Calculations on Pb6B10O21 (P-1) with G0W0 with spin-orbit coupling yield a theoretical band gap of 5.10 eV.
With r²SCAN, we obtain for YMg2B6 (Pmma) a volume of 10.4 Å³/atom.
Calculations on double perovskite Ba$_{2}$MgTeO$_{6}$ with a calculation of effective masses (r²SCAN on HSE06's structure, without spin-orbit coupling) yield a mean hole mass in r2SCAN of 2.13 mₑ, a density-of-states mass of the electrons of 0.38 mₑ, an electron mass in the lightest direction of 0.38 mₑ, an electron mass in the heaviest direction of 0.38 mₑ, an electrons' distance to the next band at their edge of 2.64 eV and a density-of-states mass of the holes of 7.03 mₑ.
Calculations on H substituting for O (site 3 of 3) in Na14Mn2O9 (P-3) (1 in 9) with HSE03 (remark: doubtful: the moment doesn't fit the electron count, so bands are partly filled on this k-mesh) yield a theoretical widest gap near the Fermi level of 1.665 eV, a theoretical gap between filled and empty levels of 0.000 eV, a net spin moment of the cell of 9.5 μB and a largest spin moment on one atom of 4.435 μB.
Calculations on Ti2MoRu (P4/mmm) with r²SCAN (remark: without LO-TO splitting) yield a highest zone-center phonon of 331 cm-1.
With r²SCAN, we obtain for TlGaO2 (I-42d) a volume of 16.0 Å³/atom.
With GGA-PBEsol, we obtain for Ge incorporated on the Al sublattice (6-fold site) in rhombohedral magnesium aluminum oxide (MgAl$_{2}$O$_{4}$) (R3m, rhombohedral) (dopant: Ge, 25%) a lattice constant a of 5.833 Å, a lattice constant c of 14.28 Å, a mean distance from the doped site to its 6 nearest neighbours of 2.066 Å and a change in volume per atom of 5.948 %.
With G₀W₀@r²SCAN, we obtain for rhombohedral ordered Ge$_{0.5}$Si$_{0.5}$O$_{2}$ (R-3, rhombohedral) (gap: G0W0) a theoretical least direct gap by G0W0, before the exciton of 9.10 eV.